First-principles data

Crystal  Space group  Functional  Result
La6Ga2C  P21/c  DFT (r2SCAN)  E_above_hull 16 meV per atom; cohesion energy 4.49 eV atom⁻¹; electronic density of states at the Fermi level N(EF) 0.86 per eV per atom; Sommerfeld constant without mass enhancement 18.27 mJ/(mol K²); crystallographic density Dx 6.09 g/cm3
Pt5Ag6  C2/m  DFT (r2SCAN)  E_above_hull 41 meV per atom; cohesion energy 4.18 eV atom⁻¹; electronic density of states at the Fermi level N(EF) 0.53 per eV per atom; Sommerfeld constant without mass enhancement 13.6 mJ/(mol K²); crystallographic density Dx 15.08 g/cm3; SOC-corrected formation energy -0.018 eV atom⁻¹